{"formula": "Ca₂MgIr₂In₃", "sg": "Cm, no. 8", "xc": "r2SCAN meta-GGA", "elastic constant (C11) [GPa]": 92.7, "elastic constant (C12) [GPa]": 42.8, "elastic constant (C13) [GPa]": 44.3, "elastic constant (C22) [GPa]": 105, "elastic constant (C23) [GPa]": 73.6, "elastic constant (C33) [GPa]": 108}
{"formula": "Ta₂NiPt", "sg": "P4mm, no. 99", "xc": "r2SCAN meta-GGA", "nearest neighbours (Ta–Ni) [Å]": 2.59, "nearest neighbours (Ta–Pt) [Å]": 2.69}
{"formula": "Sc₆IrAu₅", "sg": "Cmmm, no. 65", "case": "recoil-free γ-ray resonance absorption by iridium-193", "xc": "r2SCAN meta-GGA", "isomer shift against Ir metal (Ir) [mm/s]": 1.67}
{"formula": "a-Ta₀.₇₂Si₀.₁₇Ba₀.₁₁O₂.₂₅", "xc": "r2SCAN meta-GGA", "remark": "a learned potential made the glass", "static dielectric constant": 13.988}
{"formula": "ScSn₂SbS₆", "sg": "P1, no. 1", "xc": "HSE06+D3", "calculated band gap [eV]": 1.43}
{"formula": "CaFeN3", "sg": "Cmcm", "xc": "HSE06 hybrid DFT", "calculated band gap [eV]": 1.28}
{"formula": "Hf2CH2", "sg": "P-3m1", "xc": "r2SCAN meta-GGA", "density [g/cm³]": 12.14, "energy above competing phases [meV/atom]": -137, "cohesive energy [eV/atom]": 5.93, "states at Fermi level [per eV per atom]": 0.11}
{"formula": "U₂CmO₆", "sg": "Cc, no. 9", "xc": "r²SCAN+U", "mean electron mass [m_e]": 17.00}
{"formula": "TiOCl", "sg": "Pmmn, no. 59", "case": "at 600 K", "xc": "r²SCAN+U+rVV10", "lattice thermal conductivity within one 100 nm grain (a) [W/(m K)]": 4.4, "lattice thermal conductivity within one 100 nm grain (b) [W/(m K)]": 6.5, "lattice thermal conductivity within one 100 nm grain (c) [W/(m K)]": 0.51}
{"formula": "VNCl4", "sg": "P-1", "xc": "r²SCAN+U+rVV10", "energy above hull [meV/atom]": 329, "density [g/cm³]": 2.56}
{"formula": "MgHg₂S₃", "sg": "Imm2, no. 44", "case": "mobile electrons", "xc": "HSE06+SOC", "Seebeck coefficient at 300 K (doping 1e+18 per cm³) [μV/K]": -260, "Seebeck coefficient at 300 K (doping 1e+19 per cm³) [μV/K]": -99, "Seebeck coefficient at 300 K (doping 1e+20 per cm³) [μV/K]": -27}
{"formula": "Mg₅Ni₃", "sg": "C2/c, no. 15", "xc": "r2SCAN meta-GGA", "wavelength (dip in reflectance) [nm]": 540, "reflectance (dip in reflectance) [%]": 54}